compound	symmetry	theory	result
tetragonal CdZn3Te4	P-4m2, no. 115	LDA	cell volume 234.3 Å³; number of formula units Z 1
Cu2AuPS4	I-4	HSE06+D3	cell volume (16 atoms) 286.6 Å³; volume per atom 17.91 Å³
triclinic LiBa5V4O15	P1, no. 1	PBE+U	cell volume (Z = 1) 342.0 Å³
tetragonal HfRhIn5	P4/mmm, no. 123	MACE-MPA-0 (machine-learned potential)	cell volume 154.7 Å³; number of formula units Z 1
monoclinic NiPd4Pt	P2/m, no. 10	r²SCAN	cell volume (6 atoms) 86.82 Å³
hexagonal Dy3Rh2In3	P-62m, no. 189	r2SCAN+rVV10	cell volume 177.4 Å³; number of atoms in the cell 8
tetragonal AlScTa2O8	I-4, no. 82	PBE	cell volume 251.2 Å³; number of formula units Z 2
cubic HfPd3	Pm-3m, no. 221	r²SCAN	cell volume (4 atoms) 62.98 Å³; volume per atom 15.74 Å³
tetragonal HgZnF4	I41/amd, no. 141	PBE	cell volume (24 atoms) 310.9 Å³
rhombohedral RuRhCo2	R-3m, no. 166	MACE-MPA-0 (machine-learned potential)	cell volume (hexagonal axes) 153.0 Å³; number of atoms in the cell 12
tetragonal YNi2Ga4	I4/mmm, no. 139	SevenNet-l3i5 (machine-learned potential)	cell volume (14 atoms) 217.4 Å³
trigonal Y8Ga15Sb	P3m1, no. 156	r²SCAN	cell volume 508.3 Å³; number of formula units Z 1; volume per atom 21.18 Å³